First-principles data

ZrV0.25Mn0.75P in Pnma, disordered solid solution / r2SCAN / mean sizes of spin moments in atomic spheres (Zr): 0.13 μB / mean sizes of spin moments in atomic spheres (Mn): 2.75 μB / mean sizes of spin moments in atomic spheres (V): 0.36 μB
Sr2Co0.5Ca0.5WO6 in P-1, disordered solid solution / r²SCAN+U / mean sizes of spin moments in atomic spheres (Co): 2.63 μB
GdTi0.5Mn0.5O3 in Pnma, disordered solid solution / r²SCAN+U / mean sizes of spin moments in atomic spheres (Gd): 6.83 μB / mean sizes of spin moments in atomic spheres (Mn): 4.10 μB / mean sizes of spin moments in atomic spheres (Ti): 0.06 μB
Co2Mn0.25Hf0.75Sn in Fm-3m, random alloy / r2SCAN / mean sizes of spin moments in atomic spheres (Co): 1.14 μB / mean sizes of spin moments in atomic spheres (Hf): 0.16 μB / mean sizes of spin moments in atomic spheres (Mn): 3.63 μB
Sr0.75Ba0.25Gd2O4 in Pnma, disordered solid solution / r2SCAN / mean sizes of spin moments in atomic spheres (Gd): 6.84 μB
Ti0.5Cr0.5Rh3 in Pm-3m, random alloy / r2SCAN / mean sizes of spin moments in atomic spheres (Cr): 2.75 μB / mean sizes of spin moments in atomic spheres (Ti): 0.20 μB
Cr3Ge0.25Ir0.75 in Pm-3n, random alloy / r2SCAN / mean sizes of spin moments in atomic spheres (Cr): 2.25 μB
Co0.5Fe0.5B in Pnma, disordered solid solution / r2SCAN / mean sizes of spin moments in atomic spheres (Fe): 1.85 μB / mean sizes of spin moments in atomic spheres (Co): 0.27 μB
Co0.746Pt0.254 in Fm-3m, random alloy / r2SCAN / mean sizes of spin moments in atomic spheres (Co): 2.04 μB / mean sizes of spin moments in atomic spheres (Pt): 0.35 μB
V1.5Al0.5O3 in C2/c, disordered solid solution / r²SCAN+U / mean sizes of spin moments in atomic spheres (V): 1.46 μB
Ba5V1.25Cr3.75O14 in C2/m, random alloy / r²SCAN+U (remark: The cell didn't keep the structure that is given, since the atoms of one kind of site moved 0.09 Å together, so its values are those of a distorted form) / mean sizes of spin moments in atomic spheres (Cr): 1.95 μB / mean sizes of spin moments in atomic spheres (V): 0.59 μB
LaV0.5Fe0.5O3 in P21/c, random alloy / r²SCAN+U / mean sizes of spin moments in atomic spheres (Fe): 3.92 μB / mean sizes of spin moments in atomic spheres (V): 1.42 μB